monoclinic Ca$_2$N$_2$S in C2/c, #15 by r2SCAN+SOC → volume of the conventional unit cell 348.1 Å³, number of formula units Z 4
Sn3PbSi2 in I-4m2 by SOGGA → cell volume 358.9 Å³, number of atoms in the cell 12
triclinic Hf<sub>2</sub>YbNdSi<sub>8</sub>C<sub>3</sub>N<sub>11</sub> in P1, triclinic by r²SCAN → cell volume V (Z = 1) 294.3 Å³
trigonal F$_6$KLiPd in P312, #149 by PBEsol → unit cell volume (Z = 1) 136.8 Å³
rhombohedral CNTiW in R3m, #160 by r²SCAN → unit cell volume (hexagonal axes, Z = 3) 121.1 Å³
tetragonal O$_6$Pb$_2$TaTi in I4/m, #87 by PBEsol → unit cell volume 252.8 Å³, number of formula units Z 2, volume per atom 12.64 Å³
trigonal Ga$_2$STe in P$\bar{3}$m1, #164 by r2SCAN+D3(BJ) → conventional cell volume 206.4 Å³, number of formula units Z 2, volume per atom 25.80 Å³
wurtzite BeO by r2SCAN+D3(BJ) → volume of the conventional unit cell (4 atoms) 27.09 Å³